C16H26Cl2N2O16 (P-1) by r2SCAN+rVV10 → unit cell volume 546.8 Å³, number of atoms in the cell 62
Pb6S5Te (P3m1) by MACE-MPA-0 (machine-learned potential) → volume of the unit cell 431.2 Å³, number of atoms in the cell 12
Ga4Sn (R-3m) by r2SCAN+rVV10 → unit cell volume (hexagonal axes) 303.9 Å³, number of formula units Z 3
Al2GaInSb4 (P-42m) by OFR2 → unit cell volume 241.2 Å³, number of atoms in the cell 8
Sr3AsSb (Pm-3m) by PBEsol+D3(BJ) → conventional cell volume (5 atoms) 183.7 Å³, volume per atom 36.73 Å³
4H-Ag (P63/mmc) by GGA-PBE → unit cell volume (4 atoms) 71.36 Å³, volume per atom 17.84 Å³
Ag2GeMgSe4 (C2) by r²SCAN → conventional cell volume 412.6 Å³, number of atoms in the cell 16, volume per atom 25.79 Å³
AgCSO3F3 (R-3) by r2SCAN+rVV10 → volume of the unit cell (hexagonal axes) 746.3 Å³, number of atoms in the cell 54
Ba4BrClF4I2 (I4mm) by r²SCAN → volume of the conventional unit cell 662.9 Å³, number of atoms in the cell 24
AgPd2Zn (P4/mmm) by GGA-PBEsol → volume of the conventional unit cell (4 atoms) 58.48 Å³
InLa5Se4 (I4/m) by r²SCAN → unit cell volume (20 atoms) 600.3 Å³
Hg3Te5Zn2 (I-4m2) by r²SCAN → cell volume (20 atoms) 651.6 Å³
In2Al2PAs3 (Fmm2) by HSE → unit-cell volume 794.6 Å³, number of formula units Z 4, volume per atom 24.83 Å³
Cs2SnF6 (Fm-3m) by PET-MAD-S 1.6+D3(BJ) (machine-learned potential) → unit cell volume (Z = 4) 749.6 Å³
inverse spinel Fe2NiO4 (Imma) by r2SCAN0 → conventional cell volume 286.4 Å³, number of atoms in the cell 28, volume per atom 10.23 Å³
HgPbTe2 (P3m1) by DFT-LDA → unit cell volume 153.3 Å³, number of atoms in the cell 4
Ag4V2O7 (P-3m1) by PET-MAD-S 1.6 (machine-learned potential) → volume of the unit cell (Z = 1) 198.9 Å³
FeO6Sc2V (P21/c) by r²SCAN → volume of the conventional unit cell (Z = 2) 205.3 Å³
In3NiSe6V2 (P-62m) by DFT-LDA (remark: doubtful) → unit cell volume 245.0 Å³, number of formula units Z 1, volume per atom 20.42 Å³
Mn2Pd3Pt7 (Fmmm) by r²SCAN → cell volume V (48 atoms) 721.0 Å³, volume per atom 15.02 Å³
Sc2InN (R-3m) by TM → cell volume (hexagonal axes, Z = 3) 203.9 Å³, volume per atom 16.99 Å³
MnRuSn2Zn3 (Pnma) by GGA-PBE → conventional cell volume (Z = 4) 478.5 Å³
AgMoZn2 (P4/mmm) by mBEEF → volume of the conventional unit cell (4 atoms) 60.24 Å³
Se2Ta (R-3m) by DFT-LDA → cell volume (hexagonal axes, Z = 3) 187.6 Å³
InMo2O8Tl (P-3m1) by GGA-PBEsol → unit cell volume 219.9 Å³, number of formula units Z 1
O8RhTa3 (P2/m) by MACE-MPA-0 (machine-learned potential) → conventional cell volume 144.9 Å³, number of atoms in the cell 12, volume per atom 12.08 Å³
KNbO3 (C2/m) by r²SCAN → unit cell volume 1261 Å³, number of formula units Z 16
AlN7Sc6 (I4/mmm) by r²SCAN → unit-cell volume (28 atoms) 310.4 Å³, volume per atom 11.09 Å³
LuHf2TaO8 (P2) by r²SCAN → unit-cell volume 147.8 Å³, number of formula units Z 1
Ni2O7Y2 (Fd-3m) by r2SCAN+U → volume of the unit cell 944.2 Å³, number of atoms in the cell 88
In3Y2Zn (Cm) by SevenNet-0 (machine-learned potential) → cell volume (12 atoms) 290.6 Å³, volume per atom 24.22 Å³
Cd3Cu8Se8Sn4Te8Zr (Imm2) by r2SCAN+rVV10 → unit cell volume (64 atoms) 1735 Å³